Calculated properties

According to DFT-HSE06, HfZrO4 [P-421m] has a calculated VBM–CBM gap of 5.4 eV.